{"formula": "(111) elpasolite F6NaRb2Y surface", "sg": "Fm-3m", "case": "top layer a half-occupied layer of Na, then RbF3, from the bulk band edges", "xc": "r2SCAN", "surface electron affinity χ [eV]": -0.61}
{"formula": "AsCuSe2", "case": "(100) surface slab, ~8 Å thick, indexed on the ordered crystal's axes", "xc": "LDA", "electron affinity χ [eV]": 4.77}
{"formula": "(010) BiCaLaO6Sr surface", "sg": "Pc", "case": "top layer O, then O and LaO, from the bulk band edges", "xc": "r2SCAN", "surface electron affinity χ [eV]": 3.42}
{"formula": "C2H7N4NaO2", "sg": "Pnma", "case": "(110) surface, ending in 2 H (out of H4N4) over H, HO (out of NaCHO2), C (out of CHN2), half a plane of H, HN2 (out of CHN2), NaCO (out of NaCHO2), H2N4 (out of H4N4) and H, from the bulk band edges", "xc": "HSE06", "surface electron affinity χ [eV]": 0.85}
{"formula": "(001) O3RhY surface", "sg": "Pnma", "case": "top layer 2 O, then O, from the bulk band edges", "xc": "HSE06", "surface electron affinity χ [eV]": 3.13}
{"formula": "(010) Se3Tl2Zr surface", "sg": "P2_1/m", "case": "6.0 Å thick layer", "xc": "r2SCAN", "surface electron affinity χ [eV]": 3.94}
{"formula": "Cr4GeS8", "sg": "F-43m", "case": "(100) surface, ending in 2 S over 2 S and 2 Cr, from the bulk band edges", "xc": "HSE06", "surface electron affinity χ [eV]": 5.44}
{"formula": "(10-10) Bi2CaMg2 surface", "sg": "P-3m1", "case": "top layer a half-occupied layer of Ca, then MgBi, from the bulk band edges", "xc": "HSE06", "surface electron affinity χ [eV]": 2.13}
{"formula": "Mg2PdF8", "sg": "C2/m", "case": "(021) surface, ending in F over MgF2, from the bulk band edges", "xc": "HSE06", "surface electron affinity χ [eV]": 7.14}
{"formula": "(001) Cd3Cl2O2 surface", "sg": "P2_1/c", "case": "8.9 Å thick layer", "xc": "LDA", "surface electron affinity χ [eV]": 5.00}
{"formula": "Ca2MgWO6", "sg": "P21/c", "case": "(010) surface, 11.1 Å film", "xc": "HISS+SOC", "surface electron affinity χ [eV]": 2.79}
{"formula": "C8H8Cu2N8", "sg": "P21/c", "case": "(011) surface, ending in Cu (out of Cu2C2N) over C, N, N2H, H, CuC2N (out of Cu2C2N) and N, from the bulk band edges", "xc": "r2SCAN+rVV10", "surface electron affinity χ [eV]": 2.40}
{"formula": "Eu2CN2Cl2", "sg": "C2/m", "case": "(100) surface, 9.4 Å film", "xc": "r2SCAN", "surface electron affinity χ [eV]": 1.31}
{"formula": "Mg2Zn3Te5", "sg": "I-4m2", "case": "(100) surface, 8.8 Å film", "xc": "r2SCAN", "surface electron affinity χ [eV]": 3.26}
{"formula": "(001) Bi2BrO4Tb surface", "sg": "P4/mmm", "case": "top layer a half-occupied layer of Br, then Bi, from the bulk band edges", "xc": "r2SCAN", "remark": "4f levels left out", "surface electron affinity χ [eV]": 5.23}
{"formula": "(103) Ba2CaCu2HgO6 surface", "sg": "P4/mmm", "case": "top layer a half-occupied layer of CaHg, then CuO, from the bulk band edges", "xc": "HSE06", "surface electron affinity χ [eV]": 2.34}
{"formula": "Hf5S5Se3Te2", "sg": "Cm", "case": "two-dimensional crystal, 2 layers thick", "xc": "rVV10", "remark": "doubtful", "surface electron affinity χ [eV]": 5.02}
{"formula": "(11-2) As2O8SiSr surface", "sg": "C2/m", "case": "top layer O, then O, from the bulk band edges", "xc": "r2SCAN", "surface electron affinity χ [eV]": 3.89}
{"formula": "(101) SZr surface", "sg": "I4_1md", "case": "top layer a half-occupied layer of S, then S and Zr, from the bulk band edges", "xc": "HSE06", "surface electron affinity χ [eV]": 4.42}
{"formula": "(103) F2Fe2OSe2Sr2 surface", "sg": "I4/mmm", "case": "top layer Se, then F, from the bulk band edges", "xc": "HSE06", "surface electron affinity χ [eV]": 2.28}
{"formula": "(310) Mg3O4Zn surface", "sg": "Pm-3m", "case": "top layer Mg2O2, then MgZnO2, from the bulk band edges", "xc": "r2SCAN", "surface electron affinity χ [eV]": 1.42}
{"formula": "(010) OSn surface", "sg": "Pmn2_1", "case": "top layer Sn, then O, from the bulk band edges", "experimental value": "OSn (P4/nmm): surface electron affinity = 3.8 eV (printed film about 4 nm thick, UPS)", "xc": "HSE06", "surface electron affinity χ [eV]": 3.21}
{"formula": "S4Se2TiZr2", "sg": "Cm", "case": "two-dimensional crystal, layer count 1", "xc": "LDA", "surface electron affinity χ [eV]": 5.64}
{"formula": "(11-20) HgS2Sn surface", "sg": "P-3m1", "case": "9.1 Å thick layer", "xc": "rev-vdW-DF2", "surface electron affinity χ [eV]": 4.96}